Computed values

With PET-OMat-S (machine-learned potential), we obtain for Co2VSi2 [I4/mmm] a unit cell volume (Z = 2) of 125.1 Å³.
With DFT-PBEsol, we obtain for cubic double perovskite Ba₂BiTaO₆ a volume of the unit cell of 629.5 Å³ and a number of formula units Z of 4.